r2SCAN run on BiAuOS in P21 finished: B0 = 23 GPa
r2SCAN run on orthorhombic Zn₅Pt₆Ni in Immm finished: average volume per atom = 14.0 Å³/atom
r2SCAN+rVV10 run on tetragonal Zn₄CdSe₅ in I4̄m2 finished: elongation of the equilibrium crystal shape = 1, flatness of the Wulff polyhedron = 1, percentage of total facet area from the dominant form in the equilibrium morphology = 66 %, weighted surface energy γ̄ (Wulff shape) = 0.53 J/m², formation energy at a particle size of 5 nm = -0.697 eV per atom, sphericity of the equilibrium crystal shape = 0.907
r2SCAN run on B2 MnZn in Pm-3m, (111) surface, ending in Mn over Zn and, on the other side, ending in Zn over Mn finished: avg. surface energy γs = 1.76 J/m², azimuthally averaged mean surface stress (tensile > 0) = 0.6 N/m
r2SCAN run on Pt3Zn5Sn2 in R-3m finished: mass density = 10.82 g/cm³, formation energy ΔEcp relative to the most competing phases = 38 meV/atom, cohesive energy = 3.54 eV per atom, total density of states (TDOS) at EF = 0.35 per eV per atom
HSE06+SOC run on monoclinic Sc₂OSe₂ in C2/m finished: relaxation-time-normalized electrical conductivity of the undoped crystal along its most conductive axis at 900 K = 5.8e-05 ×10¹⁸ per Ω m s, second-highest principal conductivity over scattering time at 900 K without doping = 4.1e-05 ×10¹⁸ per Ω m s, smallest principal value of intrinsic σ/τ at 900 K = 2.5e-05 ×10¹⁸ per Ω m s
r2SCAN run on hexagonal Al₅InSrBa₄ in P6̄m2 finished: theoretical VBM–CBM gap = 0.00 eV
r2SCAN run on tetragonal ZnYCa in I4mm finished: volume-normalised absorption cross-section of a small spherical particle in water over 400–700 nm = 32 μm²/μm³, volume-normalised absorption cross-section of a small spherical particle in water over 700–1350 nm = 5.7 μm²/μm³
DD-r2SCANH run on CaSO4 in P-3 finished: theoretical VBM–CBM gap = 10.53 eV
r2SCAN run on GeIrO4 in Cmmm finished: size of the spin moment per iridium atom with spin-orbit interaction included = 0.28 μB
HISS run on tetragonal InAgMg₂Ba in I4mm finished: DOS within ~0.4 eV of EF = 0.616 states/eV per atom
the study of adsorption in HSE06 (starting from r2SCAN's structures) run on B2 NiGa in Pm-3m, (110) surface finished: Ead of H using HSE06 = -0.21 eV, Ead of N using HSE06 = 1.36 eV, ΔΔE_ads(H − N) from HSE06 hybrid DFT = -1.57 eV
r2SCAN+D4 run on tetragonal ytterbium orthovanadate in I4₁/amd finished: magnetization M = 0.17 μB per atom
HSE06 run on Zn2ZrTiSn2O10 in Cm finished: theoretical VBM–CBM gap = 4.39 eV
r2SCAN run on rhombohedral IrRh₂Sr in R3̄m finished: Fermi-level DOS projected onto Sr 4d orbitals (per eV per Sr atom) = 0.22, Fermi-level DOS projected onto Rh 4d orbitals (per eV per Rh atom) = 1.03, Fermi-level DOS projected onto Ir 5d orbitals (per eV per Ir atom) = 1.67
HSE06 run on tetragonal Sn₄AuNi in P4/mmm, Sn_Au×, 24-atom simulation cell finished: DOS within ~0.4 eV of EF = 0.399 states/eV per atom
r2SCAN+rVV10 run on orthorhombic C₆H₆N₄Ni in Pbcn finished: avg. Bader charge (Ni) = 0.97 e, avg. Bader charge (C) = 0.60 e, avg. Bader charge (N) = -1.29 e, avg. Bader charge (H) = 0.09 e
r2SCAN+rVV10 run on triclinic C₁₅H₉F₅N₂O₃ in P1̄ finished: splitting of the top two valence bands = 0.07 eV
r2SCAN+rVV10 run on monoclinic NpCuBaSe₃ in P2₁/m finished: electron mass 2° off the a-axis = 0.19 m₀, electron mass 2° off the ab-plane normal = 0.66 m₀, me*[010] = 0.99 m₀
r2SCAN run on trigonal SnPt₃Tl₂S₆ in P3̄m1, 119Sn Mössbauer spectroscopy finished: isomer shift at Sn nuclei (CaSnO₃ or SnO₂ standard) = 1.61 mm/s, tin quadrupole splitting Δ = -0.90 mm/s, EFG tensor eigenvalue Vzz for Sn = 10.9 ×10²¹ V/m², asymmetry parameter η of the Sn EFG tensor = 0.00
r2SCAN run on rhombohedral AuAgPt₂ in R3̄m finished: volume-normalised absorption cross-section of a small spherical particle in water over 400–700 nm = 19 μm²/μm³, volume-normalised absorption cross-section of a small spherical particle in water over 700–1350 nm = 4.0 μm²/μm³
r2SCAN+rVV10 with HSE06 band edges run on AgAuCl4 in C2/c, Cl vacancy, site 8f at 0.14 0.32 0.65 finished: (0/1-) defect level above the top of the valence band = 1.53 eV, (0/1-) defect level below the bottom of the conduction band = 0.24 eV
r2SCAN and r2SCAN+rVV10 run on rhombohedral In₇S₁₀ in R32 finished: highest linear electro-optical (Pockels) coefficient = 1.62 pm/V, maximum n³r = 20.7 pm/V, maximum electro-optic figure of merit n³r/ε (ε along the field) = 2.20 pm/V
MACE-MPA-0 (machine-learned potential) run on hexagonal Al₃NiNb₂ in P6₃/mmc (remark: without LO-TO splitting) finished: ω_max(Γ) = 455 1/cm